Crystal, Symmetry, Case, Functional, Calculated energy band gap [eV], experiment
Pd₂Hf, "I4/mmm, tetragonal", -, r2SCAN meta-GGA, 0.00, -
AsCl₅, "Pmmn, orthorhombic", -, HSE06 hybrid DFT, 2.39, -
D022-TiGa3, I4/mmm, "+1% biaxial strain in the (001) plane, other dimensions held", r2SCAN meta-GGA, 0.00, "unstrained TiGa3 (tetragonal, I4/mmm): band gap = 0 eV (a metal, no gap)"
RbB2F7, P-1, -, HSE06 hybrid DFT, 10.58, -
FePBr₈, "F-43m, cubic", -, DFT (PBE), 0.29, -
AuPS₄, "C2/c, monoclinic", -, HSE06 hybrid DFT, 2.34, -
Cu₃BSe₃, "R3c, rhombohedral", -, HSE06 hybrid DFT, 1.05, -
CsO, Immm, +2.4% biaxial strain in the (001) plane, HSE06@PBE, 3.27, -